Computed values

Within DFT-r2SCAN, a complex of a Si vacancy and O at an interstitial site in 4H-SiC [P6_3mc, No. 186] (remark: v_Si–O_i(0) can rearrange into a lower defect; v_Si–O_i can rearrange into a lower defect) is found to have a charge-state transition level (1+/0) referenced to the VBM of 0.24 eV and a charge-state transition level (0/1-) referenced to the VBM of 1.69 eV.
Within r²SCAN + SOC, conduction electrons in cubic Li2AuIn [F-43m, No. 216] (remark: The undoped crystal's own electrons and holes change the coefficient by 10 μV/K or more up to 10²¹ per cm³ at 300 K, up to 10²¹ at 600 K and up to 10²¹ at 900 K, and the second set's often at heavier doping and lower temperature too. Those values hang on the overlap, and on giving electrons and holes the same relaxation time. r2SCAN can close a real gap. HSE06 gives these bands no gap) is found to have a thermopower S with 1e+18 carriers/cm³ at room temperature of 0 uV/K, a thermopower S with 1e+19 carriers/cm³ at room temperature of 0 uV/K, a thermopower S with 1e+20 carriers/cm³ at room temperature of 0 uV/K and a thermopower S with 1e+21 carriers/cm³ at room temperature of 0 uV/K.
Within r²SCAN + SOC, conduction electrons in triclinic SeS [P1, No. 1] is found to have a thermopower S with 1e+18 carriers/cm³ at 600 K of -674 uV/K, a thermopower S with 1e+19 carriers/cm³ at 600 K of -476 uV/K, a thermopower S with 1e+20 carriers/cm³ at 600 K of -284 uV/K and a thermopower S with 1e+21 carriers/cm³ at 600 K of -130 uV/K.
Within r²SCAN+rVV10, hexagonal Ge3Sb2O9 [P6_3/m, No. 176] is found to have a calculated direct band gap of 3.93 eV and a bandgap calculated with spin–orbit coupling (SOC) of 3.59 eV.
orthorhombic GaAl3P2As2 [Amm2, No. 38] (-0.8% biaxial strain parallel to (010)) was studied in DFT-r2SCAN, where its atomic volume equals 21.4 Å3/atom.
Within r²SCAN+U, monoclinic TiVO4 [P2_1/c, No. 14] is found to have a Pugh's ratio B/G of 2.02, a longitudinal sound velocity of 9.65 km/s, a sound velocity v_T (shear mode) of 5.27 km/s, an average sound velocity of 5.88 km/s, a Θ_D of 809 K and a κ_min of 2.4 W m⁻¹ K⁻¹.
hexagonal Mg15Ga [P-6m2, No. 187] was studied in DFT-r2SCAN, where its orbital-resolved DOS at E_F for Ga 4s (eV⁻¹ per Ga atom) equals 0.072 and its orbital-resolved DOS at E_F for Ga 4p (eV⁻¹ per Ga atom) equals 0.52.
tetragonal CaIr2Si [I4_1/amd, No. 141] was studied in DFT-r2SCAN, where its atomic volume equals 18.1 Å3/atom.
Within HSE06+BSE, CaB2F8 [P-3m1] (+1.6% biaxial strain in the (0001) plane) is found to have a lowest direct exciton binding energy of 1.899 eV, an energy of the first bright exciton of 8.561 eV and a refractive index at 589 nm including excitonic effects of 1.413. Experimentally, unstrained CaB2F8 (Pbca) has a refractive index of 1.36 (single crystal, at 589 nm, middle principal value).
cubic Sr3GeO5 [P-43m, No. 215] was studied in DFT-r2SCAN, where its static ε_r equals 10.5.
Within DFT-r2SCAN, tetragonal Sc2WRh5B2 [P4/mbm, No. 127] is found to have a main component V_zz of the EFG tensor at B of -0.36 ×10²¹ V/m², a η of the EFG at B of 0.47, a B quadrupolar coupling magnitude of 0.354 MHz and a highest nuclear quadrupole resonance frequency of boron of 0.183 MHz.
Within DFT-r2SCAN, AlSbO4 [I41md] is found to have a wavenumber of the highest-lying longitudinal polar phonon of 830 cm^-1.
Within DFT-r2SCAN, a random alloy of Ca3GeO0.5N0.5 [Pm-3m] is found to have a mixing enthalpy of -15.2 meV/atom, a mixing enthalpy interaction parameter of -0.304 eV per shared site, a total spin moment per atom of 0.00 μB per atom, a mass density of 3.23 g/cm³ and an excess volume over the linear Vegard interpolation between end members of -0.1 %.
A Zr-on-Ti antisite in tetragonal Pb2ZrTiO6 [P4mm, No. 99] (at the allowed chemical potentials that minimize its formation energy) was studied in r²SCAN with HSE06 band edges (remark: further charges may be stable), where its formation energy ΔE_f with the Fermi level at the center of the bandgap equals 0.30 eV.
tetragonal CaMgAu [I4/mmm, No. 139] was studied in DFT-r2SCAN, where its formation enthalpy equals -0.65 eV per atom.
Rb3Sb2OCl10 [I4/mmm] was studied in r²SCAN+rVV10, where its unscreened Drude ħω_p equals 1.26 eV, its percentage of solar radiation absorbed by an opaque slab equals 89 %, its visible transmittance T_vis at a film thickness of 10 nm equals 96 %, its hyperbolic bandwidth equals 0.00 eV and its average interband dielectric loss factor ε″ over the 800–2500 nm band equals 1.2.
The 121Sb Mössbauer spectrum of Zr5AuSb3 [P63/mcm] was studied in DFT-r2SCAN, where its δ(Sb) relative to InSb equals 1.92 mm/s, its Sb Mössbauer quadrupole coupling constant e²qQ equals -1.61 mm/s, its main component V_zz of the EFG tensor at Sb equals 3.67 ×10²¹ V/m² and its η of the EFG at Sb equals 0.58.
Within DFT-r2SCAN, ZrTiPd2Sn2 [Pm] is found to have a distance to the convex hull of 11 meV/atom, an E_coh per atom of 4.92 eV per atom, a mass density of 7.95 g/cm³ and a ΔE_f with SOC of -0.737 eV per atom.
monoclinic Cs2TlYCl6 [P2_1/c, No. 14] was studied in r²SCAN+rVV10, where its m_e*[010] equals 0.73 m_e, its electron effective mass along a direction 17° from [100] equals 1.2 m_e and its electron effective mass in a direction tilted 17 degrees from the perpendicular to the ab plane equals 1.8 m_e.
Within GW (G0W0 from r²SCAN), tetragonal SrCaCl4 [P4/mmm, No. 123] is found to have a calculated band-gap energy of 7.77 eV.
Conduction electrons in orthorhombic K2ZnSi2O6 [C222_1, No. 20] was studied in HSE06 + SOC, where its thermopower S with 1e+18 carriers/cm³ at room temperature equals -392 uV/K, its thermopower S with 1e+19 carriers/cm³ at room temperature equals -203 uV/K and its thermopower S with 1e+20 carriers/cm³ at room temperature equals -63 uV/K.
Ca2RhB10 [Pbam] was studied in DFT-r2SCAN, where its ε″ (interband, 0.5 eV) equals 12, its ε″ (interband, 0.75 eV) equals 11, its ε″ (interband, 1 eV) equals 9.4, its ε″ (interband, 1.25 eV) equals 8.7, its ε″ (interband, 1.5 eV) equals 7.2 and its ε″ (interband, 2 eV) equals 12.
Within DFT-r2SCAN, face-centered cubic Pt is found to have an orbital-resolved DOS at E_F for Pt 5d (eV⁻¹ per Pt atom) of 1.86.
Within dielectric-dependent PBE0, the La0.9Ca0.1O1.24N0.14/GaN insulator-semiconductor interface (remark: a learned potential made the glass) is found to have a calculated insulator band gap of 3.589 eV.